HSEsol run on ZnCd₂Se₂S (Cmc2₁) finished: formation enthalpy = -0.79 eV/atom